Crystal & Symmetry & Case & Method & Result \\
\hline
stannite SnHgCu2Te4 & - & - & HSE06 + spin-orbit coupling & undoped conductivity over relaxation time (a, 300 K) 0.030 ×10¹⁸ per Ω m s; undoped conductivity over relaxation time (a, 600 K) 0.54 ×10¹⁸ per Ω m s; undoped conductivity over relaxation time (a, 900 K) 1.9 ×10¹⁸ per Ω m s; undoped conductivity over relaxation time (c, 300 K) 0.033 ×10¹⁸ per Ω m s; undoped conductivity over relaxation time (c, 600 K) 0.55 ×10¹⁸ per Ω m s; undoped conductivity over relaxation time (c, 900 K) 1.8 ×10¹⁸ per Ω m s \\
cubic MgTe (magnesium telluride) & F-43m & point defect V_{Mg}, growth conditions giving the lowest defect formation energy & r2SCAN+rVV10 with HSE06 band edges & formation energy with Fermi level at valence band top (charge +2) 1.07 eV; formation energy with Fermi level at valence band top (charge -1) 2.98 eV; formation energy with Fermi level at valence band top (charge -2) 4.79 eV \\